Simulation summary

tetragonal ordered Ta0.5Nb0.5Ni (space group P4/mmm) by PET-OMat-S (machine-learned potential) -> volume 14.3 Å³ per atom
cubic Al7Ni16Zr6 (space group Fm-3m) by r²SCAN -> volume 13.5 Å³ per atom
tetragonal GaHfRh2 (space group I4/mmm) by LAK -> volume 15.9 Å³ per atom
monoclinic ordered CdSiP0.5Sb0.5As (space group C2), +2% strain applied along the [010] axis by GGA-PBEsol -> volume 24.4 Å³ per atom
tetragonal CuNiPd4 (space group P4/mmm) by r²SCAN -> volume 13.7 Å³ per atom
tetragonal Cu6S2Se (space group I4/mmm) by HISS -> volume 15.1 Å³ per atom
rhombohedral Po2Sb2Se (space group R-3m) by r²SCAN+rVV10 -> volume 32.2 Å³ per atom
hexagonal BiMg3 (space group P6_3/mmc) by r²SCAN -> volume 24.1 Å³ per atom